We ran r²SCAN on BaIr$_2$Zn (R-3m, No. 166) and found that its electric field gradient V$_{zz}$ at Ba is -18.2 ×10²¹ V/m², its barium electric field gradient (EFG) asymmetry parameter is 0.00, its Ba quadrupolar coupling magnitude is 104 MHz, its highest pure quadrupole resonance frequency of barium is 51.9 MHz, its electric field gradient V$_{zz}$ at Zn is 11.9 ×10²¹ V/m² and its zinc electric field gradient (EFG) asymmetry parameter is 0.00.

We ran r²SCAN+rVV10 on CuC6O4N8H4 (P-1) and found that its electric field gradient V$_{zz}$ at Cu is -12.1 ×10²¹ V/m², its copper electric field gradient (EFG) asymmetry parameter is 0.42, its Cu quadrupolar coupling magnitude is 64.4 MHz and its highest pure quadrupole resonance frequency of copper is 33.2 MHz.

When strontium chlorite (Ccce, No. 68) is calculated with r²SCAN+rVV10, the electric field gradient V$_{zz}$ at Sr is 4.17 ×10²¹ V/m², the strontium electric field gradient (EFG) asymmetry parameter is 0.29, the Sr quadrupolar coupling magnitude is 30.7 MHz, the highest pure quadrupole resonance frequency of strontium is 5.09 MHz, the electric field gradient V$_{zz}$ at Cl is -54.8 ×10²¹ V/m² and the chlorine electric field gradient (EFG) asymmetry parameter is 0.47.

We ran r²SCAN on La3Ni2Si7 (Cmmm) and found that its electric field gradient V$_{zz}$ at Ni is 1.40 ×10²¹ V/m², its nickel electric field gradient (EFG) asymmetry parameter is 0.77, its Ni quadrupolar coupling magnitude is 5.48 MHz and its highest pure quadrupole resonance frequency of nickel is 3.00 MHz.

We ran r²SCAN on BaScZn$_{10}$ (Pmmm, No. 47) and found that its electric field gradient V$_{zz}$ at Ba is 6.36 ×10²¹ V/m², its barium electric field gradient (EFG) asymmetry parameter is 0.52, its Ba quadrupolar coupling magnitude is 36.3 MHz, its highest pure quadrupole resonance frequency of barium is 18.9 MHz, its electric field gradient V$_{zz}$ at Sc is -1.32 ×10²¹ V/m² and its scandium electric field gradient (EFG) asymmetry parameter is 0.56.

When CaNiIn (Pnma, No. 62) is calculated with r²SCAN, the electric field gradient V$_{zz}$ at Ca is 1.36 ×10²¹ V/m², the calcium electric field gradient (EFG) asymmetry parameter is 0.10, the Ca quadrupolar coupling magnitude is 1.35 MHz, the highest pure quadrupole resonance frequency of calcium is 0.288 MHz, the electric field gradient V$_{zz}$ at Ni is 1.53 ×10²¹ V/m² and the nickel electric field gradient (EFG) asymmetry parameter is 0.41.

We ran r²SCAN on Ca2Ag4InGa3 (P-4m2) and found that its electric field gradient V$_{zz}$ at Ca is 0.94 ×10²¹ V/m², its calcium electric field gradient (EFG) asymmetry parameter is 0.13, its Ca quadrupolar coupling magnitude is 0.930 MHz, its highest pure quadrupole resonance frequency of calcium is 0.199 MHz, its electric field gradient V$_{zz}$ at In is -6.70 ×10²¹ V/m² and its indium electric field gradient (EFG) asymmetry parameter is 0.00.

When La$_3$CAs (Cmcm, No. 63) is calculated with r²SCAN+rVV10, the electric field gradient V$_{zz}$ at C is -0.29 ×10²¹ V/m², the carbon electric field gradient (EFG) asymmetry parameter is 0.46, the electric field gradient V$_{zz}$ at As is -5.12 ×10²¹ V/m², the arsenic electric field gradient (EFG) asymmetry parameter is 0.37, the As quadrupolar coupling magnitude is 38.5 MHz and the highest pure quadrupole resonance frequency of arsenic is 19.7 MHz.